Task: estimate the DFT-r2SCAN result for a-B:H (34 at.% H, 1.306 g/cc) (remark: a learned potential made the glass).
Answer: static relative permittivity 6.635

Q: What does DFT-r2SCAN give for amorphous germanium-arsenic-tellurium (34 at.% Ge, 28 at.% As and 38 at.% Te) (remark: a learned potential made the glass)?
A: The static relative permittivity is 22.106.

Q: What does DFT-r2SCAN give for amorphous silicon-tellurium-selenium (38 at.% Si, 37 at.% Te and 25 at.% Se) (remark: a learned potential made the glass)?
A: The static relative permittivity is 7.936.

Q: What does DFT-r2SCAN give for a-Al27.3Si13.4Ca2.6O28.9N27.7 (remark: a learned potential made the glass)?
A: The static relative permittivity is 9.121.

Task: estimate the DFT-r2SCAN result for a-La-Si-Hf-Ba-O (cation ratio La:Si:Hf:Ba = 66:15:13:6) (remark: a learned potential made the glass).
Answer: static relative permittivity 22.685

Q: What does DFT-r2SCAN give for amorphous Si69Al25B6 oxide (remark: a learned potential made the glass)?
A: The static relative permittivity is 4.363.

Q: What does DFT-r2SCAN give for a-Al-Hf-Ta-O (cation ratio Al:Hf:Ta = 60:31:9) (remark: a learned potential made the glass)?
A: The static relative permittivity is 12.5.

Q: What does DFT-r2SCAN give for a-Si0.143B0.506N0.351:H (23 at.% H, 2.801 g/cc) (remark: a learned potential made the glass)?
A: The static relative permittivity is 10.195.

Q: What does DFT-r2SCAN give for amorphous germanium-selenium-sulfur (20 at.% Ge, 73 at.% Se and 7 at.% S) (remark: a learned potential made the glass)?
A: The static relative permittivity is 7.191.

Task: estimate the DFT-r2SCAN result for amorphous Hf73Zr20La7 oxide (remark: a learned potential made the glass).
Answer: static relative permittivity 20.097

Task: estimate the DFT-r2SCAN result for amorphous Ge30Se52Te13S5 (remark: a learned potential made the glass).
Answer: static relative permittivity 10.025

Task: estimate the DFT-r2SCAN result for a-(Hf0.59Zr0.34Si0.07)O2 (remark: a learned potential made the glass).
Answer: static relative permittivity 18.941

Task: estimate the DFT-r2SCAN result for amorphous Si61B20Ge19 oxide (remark: a learned potential made the glass).
Answer: static relative permittivity 4.012

Task: estimate the DFT-r2SCAN result for a-AsSe4 (remark: a learned potential made the glass).
Answer: static relative permittivity 9.562

Q: What does DFT-r2SCAN give for a-ZTO (Sn:Zn = 78:22) (remark: a learned potential made the glass)?
A: The static relative permittivity is 14.074.

Q: What does DFT-r2SCAN give for a-Al21.5Zr11.4Si6.3O47.5N13.4 (remark: a learned potential made the glass)?
A: The static relative permittivity is 13.866.